{"formula": "hexagonal chromium gallium carbide", "sg": "P63/mmc", "xc": "vdW-DF2", "elastic constant C33 [GPa]": 241, "elastic constant C44 [GPa]": 88.4, "elastic constant C66 [GPa]": 84.2}